DFT-PBEsol gives ZrAg$_2$Ga (Fm-3m, no. 225) a unit cell volume (Z = 4) of 279.3 Å³ and a volume per atom of 17.45 Å³.